monoclinic NiFe₂ (C2/m, monoclinic); PET-OMat-S (machine-learned potential) (remark: doubtful: it relaxed to a cell whose proportions differ from the given one's by over 8%); unit cell volume 69.02 Å³; number of atoms in the cell 6